| compound | symmetry | theory | result |
|---|---|---|---|
| TaMoN | P4/nmm | r²SCAN | rms displacement along one axis at 0 K (Ta) 0.026 Å; rms displacement along one axis at 0 K (Mo) 0.029 Å; rms displacement along one axis at 0 K (N) 0.049 Å |
| RuGa2 | Fddd | r²SCAN | rms displacement along one axis at 0 K (Ru) 0.032 Å; rms displacement along one axis at 0 K (Ga) 0.039 Å |